DFT results

DFT-PBEsol run on orthorhombic Al2 As2 Bi3 In3 (space group Imm2) finished: unit cell volume (20 atoms) = 628.5 Å³
r2SCAN+U run on NiAs-type MgO (space group P63/mmc) finished: unit cell volume = 37.68 Å³, number of formula units Z = 2, volume per atom = 9.420 Å³
DFT-PBEsol run on monoclinic lithium orthoantimonate (space group C2/m) finished: unit cell volume (Z = 2) = 151.1 Å³, volume per atom = 9.445 Å³
DFT-PBEsol run on orthorhombic Hf1 N4 V3 (space group Pmm2) finished: unit cell volume (8 atoms) = 73.00 Å³
DFT-PBEsol run on trigonal Li1 Lu1 S1 Te1 (space group P3m1) finished: unit cell volume = 99.45 Å³, number of formula units Z = 1, volume per atom = 24.86 Å³
PET-OMAD-S+D3(BJ) (machine-learned potential) run on HgBr (space group I4/mmm) finished: unit cell volume = 220.3 Å³, number of atoms in the cell = 8, volume per atom = 27.54 Å³
MACE-MPA-0 (machine-learned potential) run on rock-salt hafnium monocarbide (space group Fm-3m) finished: unit cell volume (8 atoms) = 100.6 Å³, volume per atom = 12.57 Å³
DFT-PBEsol run on monoclinic Co1 Fe2 Ge1 (space group C2/m) (remark: doubtful: it relaxed to a cell whose proportions differ from the given one's by over 8%) finished: unit cell volume = 90.47 Å³, number of formula units Z = 2
r2SCAN+U+rVV10 run on trigonal Cs1 I6 Mn1 Y1 (space group P312) finished: unit cell volume = 429.3 Å³, number of formula units Z = 1
DFT (r2SCAN) run on triclinic As1 Cu2 P3 (space group P-1) finished: unit cell volume = 202.0 Å³, number of formula units Z = 2, volume per atom = 16.83 Å³
DFT-PBEsol run on orthorhombic Sb3 Ti5 (space group Pnma) finished: unit cell volume = 590.4 Å³, number of atoms in the cell = 32
DFT-PBEsol run on tetragonal O6 Pb2 Sc1 Ta1 (space group P4/mmm) finished: unit cell volume = 132.9 Å³, number of formula units Z = 1, volume per atom = 13.29 Å³
r2SCAN+rVV10 run on orthorhombic B2 Fr2 S5 (space group Cmcm) finished: unit cell volume = 1113 Å³, number of formula units Z = 4, volume per atom = 30.92 Å³
DFT (r2SCAN) run on rhombohedral Bi1 Lu1 Mg2 Rh4 (space group R-3m) finished: unit cell volume (hexagonal axes) = 399.8 Å³, number of formula units Z = 3
PET-OMat-S (machine-learned potential) run on WRuO4 (space group P-421m) finished: unit cell volume = 135.8 Å³, number of formula units Z = 2
WC run on tetragonal STO finished: unit cell volume (20 atoms) = 237.0 Å³
SevenNet-l3i5 (machine-learned potential) run on rhombohedral Ba1 In1 Rh2 (space group R-3m) finished: unit cell volume (hexagonal axes) = 314.1 Å³, number of atoms in the cell = 12
r2SCAN+rVV10 run on triclinic I4 Nb2 Se3 Te1 (space group P-1) finished: unit cell volume (Z = 2) = 618.8 Å³
SevenNet-l3i5 (machine-learned potential) run on orthorhombic Ba2 Mn1 N4 (space group Fmmm) finished: unit cell volume = 458.3 Å³, number of formula units Z = 4
BLYP run on tetragonal Ge2 Hf3 (space group P4/mbm) finished: unit cell volume (10 atoms) = 197.7 Å³
MACE-MPA-0 (machine-learned potential) run on tetragonal As2 S1 Zn4 (space group P4/mmm) finished: unit cell volume = 139.7 Å³, number of atoms in the cell = 7
PBE+D3(BJ) run on cubic Li1 Na1 S1 (space group F-43m) finished: unit cell volume = 225.0 Å³, number of formula units Z = 4, volume per atom = 18.75 Å³
DFT (r2SCAN) run on cubic Na1 O3 Os1 (space group Im-3) finished: unit cell volume (Z = 8) = 438.4 Å³, volume per atom = 10.96 Å³
vdW-DF2 run on MgCd2SeSTe (space group Cm) finished: unit cell volume (12 atoms) = 378.6 Å³